formula & symmetry & functional & remark & result \\
\hline
ZrTi2In5 & I4/mmm & DFT-r2SCAN & - & quadrupole coupling size (Ti) 19.8 MHz; highest NQR line (Ti) 4.25 MHz \\
Y$_2$Pd$_7$Al$_{12}$ & P$\bar{6}$ & DFT-r2SCAN & - & width of hyperbolic range 0.00 eV; mean interband ε2 from 800 to 2500 nm 40 \\
RuIrTaSe6 & P1 & r²SCAN+rVV10 & - & calculated least direct gap 0.66 eV \\
helvite (Be$_3$Mn$_4$Si$_3$O$_{12}$S) & - & B3LYP & in its own antiferromagnetic order & net magnetic moment 0.00 μB/atom \\